DFT results

At the HSE06 + spin-orbit coupling level, Ge/Si0.28125Ge0.625Sn0.09375 on Ge(001) shows an electron barrier from the first layer into the second layer of 0.040 eV, a hole barrier from the first layer into the second layer of 0.088 eV, a calculated band gap Eg of the first layer of 0.716 eV and a calculated band gap Eg of the second layer of 0.843 eV.

Experimentally, TlVO3 (Pbcm) has a density of 6.09 g/cm³ (290 K). At the DFT-r2SCAN level, TlVO3 (Pma2) shows a mass per unit volume of 5.96 g cm⁻³, an energy above the lowest-energy combination of other phases of 19 meV/atom and an E_coh of 5.14 eV per atom.

At the DFT-r2SCAN level, YMg₅Rh (Cmcm) shows a volume-normalized absorption cross section of a small nanosphere in water (400–700 nm) of 17 μm²/μm³ and a volume-normalized absorption cross section of a small nanosphere in water (700–1350 nm) of 3.6 μm²/μm³.

According to PET-OMat-S (machine-learned potential), Fe₅Al₃ (Cmmm) (-1.5% uniaxial strain parallel to [001]) has a cell volume per atom of 11.5 Å³ per atom.

At the DFT-r2SCAN level, Pr₃AsSe₂ (Immm) shows a cell volume per atom of 27.7 Å³ per atom.

According to DFT-r2SCAN, LiCaPO₄ (101̄1) (P31c) (alternative termination) has a surface energy σ of 0.87 J/m^2.

At the DFT-r2SCAN level, Li₂CaNpF₈ (C2) shows an E_form of -3.81 eV per atom.

According to r2SCAN+rVV10, InAlSnF₆ (Cm) has a maximum phonon frequency of 672 1/cm, a highest LO phonon frequency at Γ of 672 1/cm, a first moment of the normalized phonon density of states of 260 1/cm, a Debye temperature from the mean lattice vibrational frequency of 498 K, a widest gap in the phonon density of states of 80 1/cm and a zero-point energy of 48.3 meV/atom.